| Formula | Symmetry | Theory | Result |
|---|---|---|---|
| Co3Sn4 | R-3m | PET-OMat-S (machine-learned potential) | unit-cell volume (hexagonal axes) 388.8 Å³; number of atoms in the cell 21 |
| BeHgGe2As4 | I-42m | HSE06 | unit cell volume (Z = 2) 356.3 Å³ |
| CdHgSe2 | R3m | MACE-MPA-0 (machine-learned potential) | volume of the unit cell (hexagonal axes, 12 atoms) 368.6 Å³ |
| LiBi₃O₄Cl₂ | Amm2, #38 | r²SCAN | unit cell volume 362.2 Å³; number of atoms in the cell 20 |
| AgVO₃ (silver vanadium trioxide) | Cmcm, #63 | r²SCAN | volume of the unit cell 665.6 Å³; number of atoms in the cell 40; volume per atom 16.64 Å³ |
| YScIn2N4 | C2/m | MACE-MPA-0+D3(BJ) (machine-learned potential) | cell volume V (16 atoms) 203.3 Å³ |
| Co₂RhZn₂ | I4/mmm, #139 | optB86b-vdW | unit cell volume (10 atoms) 123.4 Å³; volume per atom 12.34 Å³ |
| BaMnIrO₆ | Ima2, #46 | r2SCAN+U | volume of the unit cell (Z = 4) 485.3 Å³ |
| Yb₆Mn₂₃ | Fm-3m, #225 | r²SCAN | cell volume 2061 Å³; number of atoms in the cell 116 |
| NiAs-type nickel sulphide | - | r²SCAN | unit cell volume 52.58 Å³; number of formula units Z 2; volume per atom 13.14 Å³ |
| EuInN | P4/nmm, #129 | r²SCAN | cell volume V 115.3 Å³; number of formula units Z 2; volume per atom 19.22 Å³ |
| zincblende aluminium arsenide | - | LDA | unit-cell volume (Z = 4) 179.0 Å³ |
| 3R-WS2 | R3m | LDA | cell volume (hexagonal axes) 153.4 Å³; number of formula units Z 3 |
| LiAgNb2Te6 | C2/m | GGA-PBEsol | unit cell volume 491.7 Å³; number of formula units Z 2 |
| MgMn₂Ru | F-43m, #216 | r²SCAN | conventional cell volume 237.3 Å³; number of formula units Z 4 |
| W₄Si₃Ge₅ | Imm2, #44 | optB88-vdW | volume of the conventional unit cell (24 atoms) 357.4 Å³; volume per atom 14.89 Å³ |
| K₃Gd₃O₅NH | Cmc2₁, #36 | r²SCAN | cell volume V 818.5 Å³; number of atoms in the cell 52; volume per atom 15.74 Å³ |
| Ta₃Mo₂Rh₃Si₄ | Pm, #6 | r²SCAN | unit cell volume 175.3 Å³; number of formula units Z 1 |
| ZrTiTe4 | P2/m | LDA | cell volume V 160.3 Å³; number of atoms in the cell 6; volume per atom 26.72 Å³ |
| Th₃O₄Se₂ | I4/mmm, #139 | r2SCAN+rVV10 | cell volume 316.3 Å³; number of atoms in the cell 18 |
| Cd₃HgTe₄ | P3m1, #156 | Stillinger-Weber (force field) | unit-cell volume 542.6 Å³; number of formula units Z 2 |
| Be6TiGe2O12 | P-1 | r²SCAN | unit cell volume 402.8 Å³; number of formula units Z 2; volume per atom 9.590 Å³ |
| LaAc3O3(O2)3 | P-1 | HSE06 | cell volume V (Z = 2) 409.8 Å³ |
| Ba4Ru3PoO12 | C2/m | r²SCAN | unit-cell volume 587.2 Å³; number of formula units Z 2 |